Formula; Space group; Method; Y 4d projected DOS at the Fermi level (states/eV per Y atom); Pt 5d projected DOS at the Fermi level (states/eV per Pt atom); Cu 3d projected DOS at the Fermi level (states/eV per Cu atom)
Y2PtCu; Pmc21; r2SCAN meta-GGA; 0.81; 0.11; 0.056